## HfPd3 on AlP(001)
r2SCAN results
interface energy E_int: 1.28 J/m^2

## HfPt3 on AlGaN2(000-1)
r2SCAN results
interface energy E_int: 2.06 J/m^2

## Zr3Fe on a ZnO(0001) substrate
r2SCAN results
interface energy E_int: -5.27 J/m^2

## LaB6 on a diamond(111) substrate
r2SCAN results
interface energy E_int: 3.78 J/m^2